Computed values

[r²SCAN] cesium tetraperoxotantalate(V) (No. 121): frequency of the most intense IR-active phonon = 405 cm-1, intensity of the strongest infrared line = 630 km/mol, total infrared intensity = 2413 km/mol, max. polar LO freq. = 882 cm-1
[r²SCAN] Sr₃B₂N₄ (No. 221): frequency of the most intense IR-active phonon = 1724 cm-1, intensity of the strongest infrared line = 3703 km/mol, total infrared intensity = 7148 km/mol, max. polar LO freq. = 1764 cm-1
[r²SCAN] α-dimagnesium diphosphate: frequency of the most intense IR-active phonon = 1082 cm-1, intensity of the strongest infrared line = 1322 km/mol, total infrared intensity = 7685 km/mol, max. polar LO freq. = 1256 cm-1
[r²SCAN] α-iron tetraphosphide: frequency of the most intense IR-active phonon = 364 cm-1, intensity of the strongest infrared line = 455 km/mol, total infrared intensity = 1986 km/mol, max. polar LO freq. = 521 cm-1
[r2SCAN+U and HSE06] Cr₅O₁₂ (No. 60): frequency of the most intense IR-active phonon = 884 cm-1, intensity of the strongest infrared line = 1789 km/mol, total infrared intensity = 15627 km/mol, max. polar LO freq. = 1106 cm-1
[r2SCAN+rVV10 and r2SCAN] CsGeI3 (R3m): frequency of the most intense IR-active phonon = 111 cm-1, intensity of the strongest infrared line = 819 km/mol, total infrared intensity = 1192 km/mol, max. polar LO freq. = 169 cm-1
[r²SCAN] Ba₄Sb₂O₉ (No. 176): frequency of the most intense IR-active phonon = 642 cm-1, intensity of the strongest infrared line = 2333 km/mol, total infrared intensity = 9331 km/mol, max. polar LO freq. = 715 cm-1
[r²SCAN] NaInO2 (R-3m): frequency of the most intense IR-active phonon = 330 cm-1, intensity of the strongest infrared line = 1471 km/mol, total infrared intensity = 1914 km/mol, max. polar LO freq. = 552 cm-1
[r²SCAN] double perovskite Sr₂HoSbO₆: frequency of the most intense IR-active phonon = 351 cm-1, intensity of the strongest infrared line = 979 km/mol, total infrared intensity = 7650 km/mol, max. polar LO freq. = 719 cm-1
[r2SCAN and HSE06] BaIrTeO₆ (No. 149): frequency of the most intense IR-active phonon = 464 cm-1, intensity of the strongest infrared line = 2914 km/mol, total infrared intensity = 4909 km/mol, max. polar LO freq. = 684 cm-1
[r2SCAN and HSE06] BaFe₂OS₂ (No. 59): frequency of the most intense IR-active phonon = 590 cm-1, intensity of the strongest infrared line = 1400 km/mol, total infrared intensity = 3292 km/mol, max. polar LO freq. = 690 cm-1
[r²SCAN] lithium strontium orthosilicate (No. 152): frequency of the most intense IR-active phonon = 898 cm-1, intensity of the strongest infrared line = 656 km/mol, total infrared intensity = 4432 km/mol, max. polar LO freq. = 977 cm-1
[r²SCAN] BaBeSiO₄ (No. 8): frequency of the most intense IR-active phonon = 939 cm-1, intensity of the strongest infrared line = 998 km/mol, total infrared intensity = 5301 km/mol, max. polar LO freq. = 1064 cm-1
[r²SCAN] Ca₅Ta₄O₁₅ (No. 165): frequency of the most intense IR-active phonon = 583 cm-1, intensity of the strongest infrared line = 4968 km/mol, total infrared intensity = 29228 km/mol, max. polar LO freq. = 881 cm-1
[r²SCAN] Hg2Sb2O7 (Fd-3m): frequency of the most intense IR-active phonon = 687 cm-1, intensity of the strongest infrared line = 2947 km/mol, total infrared intensity = 8215 km/mol, max. polar LO freq. = 755 cm-1
[r2SCAN+U and HSE06] Sr₆Ni₅O₁₅ (No. 155): frequency of the most intense IR-active phonon = 569 cm-1, intensity of the strongest infrared line = 2362 km/mol, total infrared intensity = 14503 km/mol, max. polar LO freq. = 697 cm-1
[r2SCAN and HSE06] Sr₂GdSbO₆ (No. 14): frequency of the most intense IR-active phonon = 352 cm-1, intensity of the strongest infrared line = 990 km/mol, total infrared intensity = 7879 km/mol, max. polar LO freq. = 708 cm-1
[r²SCAN] La8O8Te3Se (P4/mmm): frequency of the most intense IR-active phonon = 297 cm-1, intensity of the strongest infrared line = 8767 km/mol, total infrared intensity = 17782 km/mol, max. polar LO freq. = 529 cm-1
[r2SCAN+rVV10 and r2SCAN] Sr₂SnBiP (No. 11): frequency of the most intense IR-active phonon = 285 cm-1, intensity of the strongest infrared line = 589 km/mol, total infrared intensity = 1546 km/mol, max. polar LO freq. = 315 cm-1